First-principles data

rev-vdW-DF2 run on Pt1 Rh2 Ru1 [I-4m2], +1% uniaxial strain along [001] finished: mean atomic volume = 14.3 Å3/atom
HSE06 hybrid DFT run on Si-I, Zn substitutional neighboring interstitial C (Zn_Si–C_i) (remark: Zn_Si–C_i(+1) can rearrange into a lower defect; Zn_Si–C_i(+1) has rearranged away from the named sites; the host may rearrange around Zn_Si–C_i(+1); Zn_Si–C_i can rearrange into a lower defect) finished: spin magnetic moment in the +1 charge state = 1 Bohr magnetons
r²SCAN+rVV10 shifted to the HSE06 gap run on As1 Mg1 P1 Sr2 [Cmc21] finished: n∞ = 2.69, clamped-ion dielectric permittivity ε(∞) = 7.23, index of refraction at 589 nm = 3.11, zero-frequency electronic birefringence Δn(0) = 0.020, birefringence at 589 nm = 0.079, optical absorption edge at 1 μm⁻¹ (direct transitions only) = 2.22 eV
r2SCAN meta-GGA run on In1 Mg1 Ru1 [Cmcm] finished: E_form = -0.10 eV atom⁻¹
Boltzmann equation in r²SCAN run on Cu6CdFe2Sn3S12 [I-4] (remark: without scattering by spins) finished: ratio of maximum to minimum directional lattice thermal conductivity at 300 K from the Boltzmann transport equation with the r2SCAN functional = 1.22, 300 K lattice thermal conductivity (LTC) in the lowest-κ direction from r2SCAN Boltzmann transport calculations = 4.57 W/(m K), directionally averaged lattice contribution to the thermal conductivity at 300 K (DFT, r2SCAN) = 5.24 W/(m K)
r²SCAN+U run on Np1 O12 Rb2 U3 [C2/m] finished: Np spin moment magnitude (with SOC) = 1.60 Bohr magnetons, net spin moment μS from a spin-orbit calculation = 0.98 μB per formula unit
r2SCAN meta-GGA run on Pt3 Pu2 Ru1 Si4 [P-4m2] finished: ρ × λ (worst axis) = 66.6 ×10⁻¹⁶ Ω m²
WC run on Pb1 Te1 [Pm-3m] finished: calculated energy gap = 0.00 eV [experimental value: Pb1 Te1 (cubic, Fm-3m): band gap = 0.29 eV (300 K)]
r2SCAN meta-GGA run on ordered Ta0.5Nb1.5Ni(133) slab [Fmm2], no spin finished: surface energy γ = 2.80 J/m^2
r2SCAN meta-GGA run on BaMg3Cu [Pm-3m] finished: E_form = -0.03 eV atom⁻¹
Boltzmann equation in the hybrid HSE06, with Y's mass set to 114.8 run on thortveitite-type Y2Si2O7, temperature: 300, grain: 20, mass of: Y, mass: 114.8 finished: average lattice thermal conductivity at 300 K for a grain size of 20 nm (BTE, HSE06, atomic mass of one element changed) = 3.56 W/(m K)
r²SCAN+rVV10 run on Au1 Mg1 S4 Sc1 Si1 [P21/c] finished: D_calc = 4.35 g/cm³, formation energy with respect to competing phases = 78 meV per atom, cohesive energy = 4.64 eV atom⁻¹